Computed values

crystal; symmetry; method; remark; total spin moment [μB/formula unit]
monoclinic PbTaF₇; P2₁/m; HSE; -; 0.00
orthorhombic TlFeSi₂O₆; C222; r²SCAN; -; 0.00
hexagonal ScHfFe₄; P6₃mc; r²SCAN; -; 7.11
monoclinic Sc₃Te₂Se; C2/m; r²SCAN; -; 0.00
BaFeO3; Pm-3m; r²SCAN; -; 4.00
Ag2CuO2; Immm; r²SCAN; -; 0.00
cubic Sc₈OsIr₇; Pm-3m; r²SCAN; -; 0.00
monoclinic NaLiGeO₃; C2/m; HSE; -; 0.00
rhombohedral MgMn₄S₈; R-3m; r²SCAN; -; 4.33
Ti4Cd3; P6/mmm; HSE; another spin order may be lower; 1.70
C4H14I2CoN2O6; P21/c; HISS; another spin order may be lower; 3.00
InGa2Ge3; P3m1; r²SCAN; -; 0.00